{"compound": "Cs4BiPa3O12", "space_group": "Im-3m", "method": "r2SCAN", "cell volume (Z = 2) [Å³]": 679.6}
{"compound": "Ag2PbSiO4", "space_group": "I-4", "method": "PBEsol", "cell volume [Å³]": 226.7, "number of atoms in the cell": 16, "volume per atom [Å³]": 14.17}